Calculated properties

Ti4TaCo3 [P4/mmm] (+0.8% uniaxial strain along [110]) was studied in EAM (force field), where its minimum optical phonon frequency ω_min at the Γ point (imaginary modes negative) equals 78.00 cm⁻¹.
Within rev-vdW-DF2, 1T-HfSe2 [P-3m1] is found to have a minimum optical phonon frequency ω_min at the Γ point (imaginary modes negative) of 93.14 cm⁻¹, a lattice thermal conductivity at 300 K, averaged over x, y and z of 7.756 W m⁻¹ K⁻¹, a 300 K lattice thermal conductivity (LTC) transverse to the c axis of 10.57 W m⁻¹ K⁻¹, a lattice thermal conductivity in the c direction at 300 K of 2.117 W m⁻¹ K⁻¹ and an isotropic average of the lattice thermal conductivity tensor at 300 K in the absence of isotopic disorder of 7.838 W m⁻¹ K⁻¹.
Within PET-OMAD-S (machine-learned potential), Sc2RuPt [No. 123] (+3% isotropic strain within the (100) plane) is found to have a minimum optical phonon frequency ω_min at the Γ point (imaginary modes negative) of 110.4 cm⁻¹.
AuTlBr4 [No. 12] (-2.25% isotropic strain within the (010) plane) was studied in r²SCAN+rVV10, where its minimum optical phonon frequency ω_min at the Γ point (imaginary modes negative) equals 41.71 cm⁻¹.
Within PBEsol, MnIrGa [I4mm] (on the lattice of MnCoGa) is found to have a minimum optical phonon frequency ω_min at the Γ point (imaginary modes negative) of 185.7 cm⁻¹.
BeZn4S2Se3 [No. 160] was studied in PBEsol, where its minimum optical phonon frequency ω_min at the Γ point (imaginary modes negative) equals 40.66 cm⁻¹.
Cu2ZnSiSe2Te2 [No. 42] ([001] axis strained uniaxially by -1%) was studied in PET-OMAD-S (machine-learned potential), where its minimum optical phonon frequency ω_min at the Γ point (imaginary modes negative) equals 52.39 cm⁻¹.
Within PBEsol, CsRbNaAlH6 [No. 216] ((001) plane strained biaxially by +1%, remaining dimensions unchanged) is found to have a minimum optical phonon frequency ω_min at the Γ point (imaginary modes negative) of 82.26 cm⁻¹, an average high-frequency dielectric constant of 3.687, a mean long-wavelength refractive index of 1.920 and a refractive index difference ne − no of -0.003.
In2PtAg [No. 123] was studied in PBEsol, where its minimum optical phonon frequency ω_min at the Γ point (imaginary modes negative) equals 45.92 cm⁻¹.
Within HISS, Pd2Sn3 [No. 164] (with the lattice vectors of Pd2Ga3) is found to have a minimum optical phonon frequency ω_min at the Γ point (imaginary modes negative) of 107.0 cm⁻¹.
Hf2RuZn [No. 225] was studied in LDA, where its minimum optical phonon frequency ω_min at the Γ point (imaginary modes negative) equals 100.0 cm⁻¹.
Within r2SCAN, InAlS3 [No. 9] is found to have a minimum optical phonon frequency ω_min at the Γ point (imaginary modes negative) of 59.52 cm⁻¹.
Within PET-OMat-S (machine-learned potential), LaAg3Si [No. 107] is found to have a minimum optical phonon frequency ω_min at the Γ point (imaginary modes negative) of 58.24 cm⁻¹.
Within HSE06, CaBiS3 [No. 12] (with the lattice vectors of CaBiSe3) (remark: doubtful: it relaxed to a cell whose proportions differ from the given one's by over 8%) is found to have a minimum optical phonon frequency ω_min at the Γ point (imaginary modes negative) of -61.70 cm⁻¹.
Ga3PO7 [No. 160] was studied in r2SCAN, where its minimum optical phonon frequency ω_min at the Γ point (imaginary modes negative) equals 66.87 cm⁻¹ and its lattice thermal conductivity at 300 K, averaged over x, y and z equals 7.536 W m⁻¹ K⁻¹.
BaAu2O2 [No. 141] was studied in PET-OMat-S (machine-learned potential), where its minimum optical phonon frequency ω_min at the Γ point (imaginary modes negative) equals 46.55 cm⁻¹.